Simulation summary

Compound & Space group & Case & Method & Remark & Result \\
\hline
Cd$_2$Hg$_3$S$_3$Se$_2$ & Imm2 & - & HSE06 & - & computed bandgap 0.7 eV \\
film of RbLaO$_2$ (10$\bar{1}$4) (R$\bar{3}$m) on CaF$_2$ (110) (Fm$\bar{3}$m), lattice match 3 & - & - & r²SCAN+rVV10 with HSE06 band edges & - & valence band offset of RbLaO$_2$ with respect to CaF$_2$ 3.43 eV; conduction band offset of RbLaO$_2$ with respect to CaF$_2$ -1.31 eV \\
Ca2MnPd4As3 & P-4m2 & - & r2SCAN & - & average QTAIM charge of Ca 1.44 e; average QTAIM charge of Mn 0.82 e; average QTAIM charge of Pd -0.56 e; average QTAIM charge of As -0.49 e \\
Mg$_7$Au & Fm$\bar{3}$m & neutral gold-on-magnesium antisite (Au$_{Mg}$) (next to 2 Au and 10 Mg), 64-atom supercell, Au-rich conditions & r²SCAN+D3(BJ)-ATM & - & defect formation energy -1.2 eV \\
GaP & - & vacancy–oxygen defect pair (V$_{P}$–O$_{P}$) & HSE06 & the host may rearrange around O_P–v_P(0); O_P–v_P(-1) can rearrange into a lower defect; the host may rearrange around O_P–v_P(-1); O_P–v_P can rearrange into a lower defect & charge-state transition level (0/-1) referenced to the VBM 1.40 eV; charge-state transition level (0/-1) under the CBM 0.84 eV \\
MgHf$_3$N$_4$ & Pm$\bar{3}$m & - & r2SCAN & - & average QTAIM charge of Mg 1.72 e; average QTAIM charge of Hf 2.15 e; average QTAIM charge of N -2.04 e \\
MoPtS$_2$Se$_2$ & P$\bar{6}$m2 & - & rVV10 & - & D(E) averaged from about 0.2 eV below to about 0.2 eV above E$_F$ 0.528 states/eV per atom \\
Hf$_2$PN & P6$_3$/mmc & - & r2SCAN & - & Im ε$_{inter}$ at ħω = 3 eV 16; Im ε$_{inter}$ at ħω = 5 eV 7.1 \\
HfSe & P6$_3$/mmc & - & MS-PBEl & - & ΔH$_f$ -1.1 eV atom⁻¹ \\
Ag$_3$MoCl$_7$ & Cm & - & r²SCAN+U+rVV10 shifted to the HSE06 gap & - & computed offset of the absorption onset above the band gap 0.06 eV; direct absorption edge (α = 10 μm⁻¹) 1.52 eV; direct-transition absorption coefficient α(589 nm) 15 per μm; η$_{max}$ of an ideal 0.5 μm thick solar cell (direct transitions only) 30.8 % \\
Ti$_3$Zn$_2$Ga & P4/mmm & ε$_{biax}$ = +0.75% in the (001) plane & HSE06 & - & computed bandgap 0.0 eV \\
ThNI & P4/nmm & niobium-on-thorium substitution (Nb$_{Th}$) & HSE06 & - & charge-state transition level (+1/0) referenced to the VBM 1.74 eV; charge-state transition level (+1/0) under the CBM 1.98 eV; charge-state transition level (0/-1) referenced to the VBM 3.28 eV; charge-state transition level (0/-1) under the CBM 0.43 eV \\
NbHfSr$_{2}$O$_{6}$ & #123 & - & r2SCAN & - & mean combined spin moment of each Nb atom and the polarization it induces 0.62 Bohr magnetons \\
Li$_2$AgSn$_2$ & I4$_1$/amd & - & r²SCAN + spin-orbit coupling & The undoped crystal's own electrons and holes change the coefficient by 10 μV/K or more up to 10²¹ per cm³ at 300 K, up to 10²¹ at 600 K and up to 10²¹ at 900 K, and the second set's often at heavier doping and lower temperature too. Those values hang on the overlap, and on giving electrons and holes the same relaxation time. r2SCAN can close a real gap & undoped thermopower S at 600 K with relaxation time inversely proportional to the DOS -11 μV/K; undoped thermopower S at 900 K with relaxation time inversely proportional to the DOS -12 μV/K \\
La$_3$YO$_6$ & R$\bar{3}$ & p-type carriers & r²SCAN + spin-orbit coupling & The holes are so heavy that they may hop rather than move in bands, which the calculation assumes & Seebeck coefficient (1e+18 cm⁻³ doping, 900 K) 870 μV/K; Seebeck coefficient (1e+19 cm⁻³ doping, 900 K) 672 μV/K; Seebeck coefficient (1e+20 cm⁻³ doping, 900 K) 473 μV/K; Seebeck coefficient (1e+21 cm⁻³ doping, 900 K) 275 μV/K \\
AgYSSe & R3m & - & HSE06 & - & ΔH$_f$ -1.5 eV atom⁻¹ \\